formula & space group & method & bulk modulus [GPa] \\
\hline
BiGaAlSe4 (bismuth gallium aluminum selenide) & P4/nnc, No. 126 & r2SCAN+rVV10 & 26 \\
CaAl2O4 & P63 & DFT (r2SCAN) & 85 \\